With HSE06 + SOC, we obtain for electrons in LiMg(NH3)2(BH4)3 (space group P63/m) a Seebeck coefficient at 600 K (doping 1e+18 per cm³) of -582 μV/K, a Seebeck coefficient at 600 K (doping 1e+19 per cm³) of -385 μV/K, a Seebeck coefficient at 600 K (doping 1e+20 per cm³) of -206 μV/K and a Seebeck coefficient at 600 K (doping 1e+21 per cm³) of -89 μV/K.

Calculations on holes in the valence band of Engel's salt (KMgH9C2O10) with HSE06 + SOC (remark: The holes are so heavy that they may hop rather than move in bands, which the calculation assumes) yield a Seebeck coefficient at 600 K (doping 1e+18 per cm³) of 802 μV/K, a Seebeck coefficient at 600 K (doping 1e+19 per cm³) of 604 μV/K, a Seebeck coefficient at 600 K (doping 1e+20 per cm³) of 405 μV/K and a Seebeck coefficient at 600 K (doping 1e+21 per cm³) of 199 μV/K.

With r²SCAN + SOC, we obtain for CB electrons in perovskite SrBiO3 (remark: The undoped crystal's own electrons and holes change the coefficient by 10 μV/K or more up to 10¹⁸ per cm³ at 600 K and up to 10¹⁹ at 900 K, and the second set's often at heavier doping and lower temperature too. Those values hang on the gap, and on giving electrons and holes the same relaxation time. r2SCAN usually makes a gap too narrow. HSE06 gives these bands a gap of 1.06 eV) a Seebeck coefficient at 600 K (doping 1e+18 per cm³) of -459 μV/K, a Seebeck coefficient at 600 K (doping 1e+19 per cm³) of -306 μV/K, a Seebeck coefficient at 600 K (doping 1e+20 per cm³) of -154 μV/K and a Seebeck coefficient at 600 K (doping 1e+21 per cm³) of -69 μV/K.

Calculations on holes in the valence band of Hf3GeO8 (space group I-42m, No. 121) with r²SCAN + SOC yield a Seebeck coefficient at 600 K (doping 1e+18 per cm³) of 809 μV/K, a Seebeck coefficient at 600 K (doping 1e+19 per cm³) of 611 μV/K, a Seebeck coefficient at 600 K (doping 1e+20 per cm³) of 414 μV/K and a Seebeck coefficient at 600 K (doping 1e+21 per cm³) of 228 μV/K.

With HSE06 + SOC, we obtain for electrons in MgB4 (space group Pnma) a Seebeck coefficient at 600 K (doping 1e+18 per cm³) of -633 μV/K, a Seebeck coefficient at 600 K (doping 1e+19 per cm³) of -452 μV/K, a Seebeck coefficient at 600 K (doping 1e+20 per cm³) of -257 μV/K and a Seebeck coefficient at 600 K (doping 1e+21 per cm³) of -86 μV/K.

Calculations on holes in the valence band of Ag9GaS6 (space group P1, No. 1) with HSE06 + SOC yield a Seebeck coefficient at 600 K (doping 1e+18 per cm³) of 667 μV/K, a Seebeck coefficient at 600 K (doping 1e+19 per cm³) of 470 μV/K, a Seebeck coefficient at 600 K (doping 1e+20 per cm³) of 277 μV/K and a Seebeck coefficient at 600 K (doping 1e+21 per cm³) of 119 μV/K.

With r²SCAN + SOC, we obtain for holes in C4H7N8NaO3 (space group P-1) (remark: The holes are so heavy that they may hop rather than move in bands, which the calculation assumes) a Seebeck coefficient at 600 K (doping 1e+18 per cm³) of 761 μV/K, a Seebeck coefficient at 600 K (doping 1e+19 per cm³) of 563 μV/K, a Seebeck coefficient at 600 K (doping 1e+20 per cm³) of 364 μV/K and a Seebeck coefficient at 600 K (doping 1e+21 per cm³) of 163 μV/K.

With HSE06 + SOC, we obtain for CB electrons in Ba3YIrO6 (space group R-3c, No. 167) a Seebeck coefficient at 600 K (doping 1e+18 per cm³) of -718 μV/K, a Seebeck coefficient at 600 K (doping 1e+19 per cm³) of -520 μV/K, a Seebeck coefficient at 600 K (doping 1e+20 per cm³) of -324 μV/K and a Seebeck coefficient at 600 K (doping 1e+21 per cm³) of -148 μV/K.

With HSE06 + SOC, we obtain for holes in NaYS2 (space group R-3m) a Seebeck coefficient at 600 K (doping 1e+18 per cm³) of 706 μV/K, a Seebeck coefficient at 600 K (doping 1e+19 per cm³) of 509 μV/K, a Seebeck coefficient at 600 K (doping 1e+20 per cm³) of 318 μV/K and a Seebeck coefficient at 600 K (doping 1e+21 per cm³) of 150 μV/K.

With r²SCAN + SOC, we obtain for CB electrons in Ba3Ga2Sb4 (space group C2/m, No. 12) (remark: The undoped crystal's own electrons and holes change the coefficient by 10 μV/K or more up to 10²⁰ per cm³ at 300 K, up to 10²⁰ at 600 K and up to 10²¹ at 900 K, and the second set's often at heavier doping and lower temperature too. Those values, of which some even have their sign reversed, hang on the overlap, and on giving electrons and holes the same relaxation time. r2SCAN can close a real gap. HSE06 gives these bands no gap) a Seebeck coefficient at 600 K (doping 1e+18 per cm³) of 0 μV/K, a Seebeck coefficient at 600 K (doping 1e+20 per cm³) of -7 μV/K and a Seebeck coefficient at 600 K (doping 1e+21 per cm³) of -20 μV/K.

With HSE06 + SOC, we obtain for holes in the valence band of MgP2 (space group Cmce, No. 64) a Seebeck coefficient at 600 K (doping 1e+18 per cm³) of 555 μV/K, a Seebeck coefficient at 600 K (doping 1e+19 per cm³) of 358 μV/K, a Seebeck coefficient at 600 K (doping 1e+20 per cm³) of 178 μV/K and a Seebeck coefficient at 600 K (doping 1e+21 per cm³) of 75 μV/K.

With r²SCAN + SOC, we obtain for CB electrons in Ba8SrB6N12 (space group Pm-3m, No. 221) a Seebeck coefficient at 600 K (doping 1e+18 per cm³) of -601 μV/K, a Seebeck coefficient at 600 K (doping 1e+19 per cm³) of -406 μV/K, a Seebeck coefficient at 600 K (doping 1e+20 per cm³) of -234 μV/K and a Seebeck coefficient at 600 K (doping 1e+21 per cm³) of -98 μV/K.

Calculations on CB electrons in Zr4O5N2 (space group I4cm, No. 108) with HSE06 + SOC yield a Seebeck coefficient at 600 K (doping 1e+18 per cm³) of -555 μV/K, a Seebeck coefficient at 600 K (doping 1e+19 per cm³) of -358 μV/K, a Seebeck coefficient at 600 K (doping 1e+20 per cm³) of -173 μV/K and a Seebeck coefficient at 600 K (doping 1e+21 per cm³) of -43 μV/K.

Calculations on holes in the valence band of ordered ZnSn0.5Si0.5N2 (space group I-4, No. 82) with r²SCAN + SOC yield a Seebeck coefficient at 600 K (doping 1e+18 per cm³) of 808 μV/K, a Seebeck coefficient at 600 K (doping 1e+19 per cm³) of 610 μV/K, a Seebeck coefficient at 600 K (doping 1e+20 per cm³) of 413 μV/K and a Seebeck coefficient at 600 K (doping 1e+21 per cm³) of 227 μV/K.

Calculations on holes in the valence band of Ag2HgGeSe3S (space group Cm, No. 8) with HSE06 + SOC yield a Seebeck coefficient at 600 K (doping 1e+18 per cm³) of 620 μV/K, a Seebeck coefficient at 600 K (doping 1e+19 per cm³) of 425 μV/K, a Seebeck coefficient at 600 K (doping 1e+20 per cm³) of 249 μV/K and a Seebeck coefficient at 600 K (doping 1e+21 per cm³) of 122 μV/K.

Calculations on holes in the valence band of Mo3Se4S2 (space group P3m1, No. 156) with r²SCAN + SOC (remark: The undoped crystal's own electrons and holes change the coefficient by 10 μV/K or more up to 10¹⁸ per cm³ at 600 K and up to 10¹⁹ at 900 K, and the second set's often at heavier doping and lower temperature too. Those values, of which some even have their sign reversed, hang on the gap, and on giving electrons and holes the same relaxation time. r2SCAN usually makes a gap too narrow. HSE06 gives these bands a gap of 0.83 eV) yield a Seebeck coefficient at 600 K (doping 1e+18 per cm³) of 268 μV/K, a Seebeck coefficient at 600 K (doping 1e+19 per cm³) of 424 μV/K, a Seebeck coefficient at 600 K (doping 1e+20 per cm³) of 244 μV/K and a Seebeck coefficient at 600 K (doping 1e+21 per cm³) of 98 μV/K.

Calculations on holes in ZrMo2O8 (space group C2/m) with HSE06 + SOC yield a Seebeck coefficient at 600 K (doping 1e+18 per cm³) of 764 μV/K, a Seebeck coefficient at 600 K (doping 1e+19 per cm³) of 566 μV/K, a Seebeck coefficient at 600 K (doping 1e+20 per cm³) of 369 μV/K and a Seebeck coefficient at 600 K (doping 1e+21 per cm³) of 182 μV/K.

With r²SCAN + SOC, we obtain for holes in AgSbTe2 (space group R-3m) (remark: The undoped crystal's own electrons and holes change the coefficient by 10 μV/K or more up to 10²¹ per cm³ at 300 K, up to 10²¹ at 600 K and up to 10²¹ at 900 K, and the second set's often at heavier doping and lower temperature too. Those values hang on the overlap, and on giving electrons and holes the same relaxation time. r2SCAN can close a real gap. HSE06 gives these bands no gap) a Seebeck coefficient at 600 K (doping 1e+18 per cm³) of 23 μV/K, a Seebeck coefficient at 600 K (doping 1e+19 per cm³) of 24 μV/K, a Seebeck coefficient at 600 K (doping 1e+20 per cm³) of 27 μV/K and a Seebeck coefficient at 600 K (doping 1e+21 per cm³) of 35 μV/K.

Calculations on electrons in double perovskite Ba2ScNbO6 (space group Fm-3m) with r²SCAN + SOC yield a Seebeck coefficient at 600 K (doping 1e+18 per cm³) of -724 μV/K, a Seebeck coefficient at 600 K (doping 1e+19 per cm³) of -526 μV/K, a Seebeck coefficient at 600 K (doping 1e+20 per cm³) of -329 μV/K and a Seebeck coefficient at 600 K (doping 1e+21 per cm³) of -144 μV/K.

With HSE06 + SOC, we obtain for holes in the valence band of wurtz-stannite Ag2CdSnS4 a Seebeck coefficient at 600 K (doping 1e+18 per cm³) of 608 μV/K, a Seebeck coefficient at 600 K (doping 1e+19 per cm³) of 411 μV/K, a Seebeck coefficient at 600 K (doping 1e+20 per cm³) of 227 μV/K and a Seebeck coefficient at 600 K (doping 1e+21 per cm³) of 111 μV/K.

Calculations on CB electrons in Ca2Bi2O7 (space group Imma, No. 74) with HSE06 + SOC yield a Seebeck coefficient at 600 K (doping 1e+18 per cm³) of -430 μV/K, a Seebeck coefficient at 600 K (doping 1e+19 per cm³) of -238 μV/K and a Seebeck coefficient at 600 K (doping 1e+20 per cm³) of -84 μV/K.

With r²SCAN + SOC, we obtain for holes in the valence band of copper(I) azide (space group I4_1/amd, No. 141) (remark: The undoped crystal's own electrons and holes change the coefficient by 10 μV/K or more up to 10¹⁸ per cm³ at 900 K, and the second set's often at heavier doping and lower temperature too. Those values hang on the gap, and on giving electrons and holes the same relaxation time. r2SCAN usually makes a gap too narrow. HSE06 gives these bands a gap of 2.03 eV) a Seebeck coefficient at 600 K (doping 1e+18 per cm³) of 641 μV/K, a Seebeck coefficient at 600 K (doping 1e+19 per cm³) of 443 μV/K, a Seebeck coefficient at 600 K (doping 1e+20 per cm³) of 254 μV/K and a Seebeck coefficient at 600 K (doping 1e+21 per cm³) of 116 μV/K.

With r²SCAN + SOC, we obtain for CB electrons in alpha-lithium amidoborane (LiBNH5) a Seebeck coefficient at 600 K (doping 1e+18 per cm³) of -518 μV/K, a Seebeck coefficient at 600 K (doping 1e+19 per cm³) of -322 μV/K and a Seebeck coefficient at 600 K (doping 1e+20 per cm³) of -144 μV/K.

With r²SCAN + SOC, we obtain for electrons in RbMnO4 (space group Pnma) (remark: The electrons are so heavy that they may hop rather than move in bands, which the calculation assumes) a Seebeck coefficient at 600 K (doping 1e+18 per cm³) of -821 μV/K, a Seebeck coefficient at 600 K (doping 1e+19 per cm³) of -622 μV/K, a Seebeck coefficient at 600 K (doping 1e+20 per cm³) of -424 μV/K and a Seebeck coefficient at 600 K (doping 1e+21 per cm³) of -230 μV/K.

With HSE06 + SOC, we obtain for holes in the valence band of AgGa5Se4S4 (space group P-42m, No. 111) a Seebeck coefficient at 600 K (doping 1e+18 per cm³) of 680 μV/K, a Seebeck coefficient at 600 K (doping 1e+19 per cm³) of 481 μV/K, a Seebeck coefficient at 600 K (doping 1e+20 per cm³) of 283 μV/K and a Seebeck coefficient at 600 K (doping 1e+21 per cm³) of 96 μV/K.

Calculations on CB electrons in Al4CON2 (space group I-42m, No. 121) with HSE06 + SOC yield a Seebeck coefficient at 600 K (doping 1e+18 per cm³) of -465 μV/K, a Seebeck coefficient at 600 K (doping 1e+19 per cm³) of -270 μV/K and a Seebeck coefficient at 600 K (doping 1e+20 per cm³) of -105 μV/K.

With HSE06 + SOC, we obtain for holes in Rb2CuVS4 (space group Fddd) a Seebeck coefficient at 600 K (doping 1e+18 per cm³) of 763 μV/K, a Seebeck coefficient at 600 K (doping 1e+19 per cm³) of 565 μV/K, a Seebeck coefficient at 600 K (doping 1e+20 per cm³) of 367 μV/K and a Seebeck coefficient at 600 K (doping 1e+21 per cm³) of 172 μV/K.

With HSE06 + SOC, we obtain for CB electrons in Pt3Bi2Se2 (space group I2_13, No. 199) a Seebeck coefficient at 600 K (doping 1e+18 per cm³) of -10 μV/K, a Seebeck coefficient at 600 K (doping 1e+19 per cm³) of -10 μV/K, a Seebeck coefficient at 600 K (doping 1e+20 per cm³) of -10 μV/K and a Seebeck coefficient at 600 K (doping 1e+21 per cm³) of -5 μV/K.

With HSE06 + SOC, we obtain for CB electrons in λ-lanthanum borate a Seebeck coefficient at 600 K (doping 1e+18 per cm³) of -777 μV/K, a Seebeck coefficient at 600 K (doping 1e+19 per cm³) of -578 μV/K, a Seebeck coefficient at 600 K (doping 1e+20 per cm³) of -381 μV/K and a Seebeck coefficient at 600 K (doping 1e+21 per cm³) of -188 μV/K.

With r²SCAN + SOC, we obtain for electrons in Ag2HgSnSeS3 (space group Cm) (remark: The undoped crystal's own electrons and holes change the coefficient by 10 μV/K or more up to 10¹⁸ per cm³ at 600 K and up to 10¹⁹ at 900 K, and the second set's often at heavier doping and lower temperature too. Those values hang on the gap, and on giving electrons and holes the same relaxation time. r2SCAN usually makes a gap too narrow. HSE06 gives these bands a gap of 0.83 eV) a Seebeck coefficient at 600 K (doping 1e+18 per cm³) of -156 μV/K, a Seebeck coefficient at 600 K (doping 1e+19 per cm³) of -118 μV/K and a Seebeck coefficient at 600 K (doping 1e+20 per cm³) of -48 μV/K.

With r²SCAN + SOC, we obtain for holes in RbNaLi6Si2O8 (space group C2/m) (remark: The holes are so heavy that they may hop rather than move in bands, which the calculation assumes) a Seebeck coefficient at 600 K (doping 1e+18 per cm³) of 780 μV/K, a Seebeck coefficient at 600 K (doping 1e+19 per cm³) of 582 μV/K, a Seebeck coefficient at 600 K (doping 1e+20 per cm³) of 383 μV/K and a Seebeck coefficient at 600 K (doping 1e+21 per cm³) of 184 μV/K.

Calculations on electrons in KYS2 (space group R-3m) with r²SCAN + SOC yield a Seebeck coefficient at 600 K (doping 1e+18 per cm³) of -632 μV/K, a Seebeck coefficient at 600 K (doping 1e+19 per cm³) of -434 μV/K, a Seebeck coefficient at 600 K (doping 1e+20 per cm³) of -242 μV/K and a Seebeck coefficient at 600 K (doping 1e+21 per cm³) of -87 μV/K.